{"compound": "half-Heusler YNiBi", "space_group": "F-43m, No. 216", "method": "r2SCAN shifted to the HSE06 gap", "optical absorption coefficient for vertical transitions at a wavelength of 589 nm [per μm]": 50, "limiting efficiency of a 0.5-micrometre-thick solar cell based on the direct absorption spectrum [%]": 2.7}
{"compound": "Rb4CaU3S12", "space_group": "Im-3m, No. 229", "method": "r2SCAN+rVV10 shifted to the HSE06 gap", "optical absorption coefficient for vertical transitions at a wavelength of 589 nm [per μm]": 34, "limiting efficiency of a 0.5-micrometre-thick solar cell based on the direct absorption spectrum [%]": 32.0}